Simulation summary

| Crystal | Symmetry | Case | Theory | Remark | Result |
|---|---|---|---|---|---|
| Rb5UF9 | Cmc21 | - | r²SCAN+U | - | net magnetization 0.13 μB/atom |
| HfZrTi$_2$O$_8$ | I$\bar{4}$, tetragonal | - | r2SCAN | doubtful: it includes the strain energy of another functional's geometry | ΔE$_f$ -3.58 eV per atom |
| Co$_2$PtNi | P4/mmm, tetragonal | (001) plane strained biaxially by -0.8% | EAM (force field) | - | atomic volume 11.7 Å^3/atom |
| LaZnInGa2 | Imm2 | on the lattice of LaAuInGa2 | r²SCAN+SOC | - | DOS near E$_F$ (about ±0.2 eV) 0.269 states/eV per atom |
| HfAg | P4/nmm | - | PBEsol+SOC | - | plasma energy ħω_p along a 4.7 eV; c-axis plasma frequency 4.0 eV |
| Sr3CaHf4O12 | Pm | O vacancy, site 1b at 0.07 0.5 0.51 | r²SCAN with HSE06 band edges | further charges may be stable | emission linewidth at 300 K for hole capture by the +1 charge state 0.61 eV |
| α-KNO3 | Pnma | electrons | r²SCAN+SOC | - | thermoelectric power at 900 K and a carrier density of 1e+18 cm⁻³ -742 μV/K; thermoelectric power at 900 K and a carrier density of 1e+19 cm⁻³ -544 μV/K; thermoelectric power at 900 K and a carrier density of 1e+20 cm⁻³ -347 μV/K; thermoelectric power at 900 K and a carrier density of 1e+21 cm⁻³ -164 μV/K |
| Y$_4$Cu$_2$AgAl | R$\bar{3}$m, rhombohedral | - | r2SCAN | - | bulk resistivity times mean free path along the axis where the product is largest 19.7 ×10⁻¹⁶ Ω m² |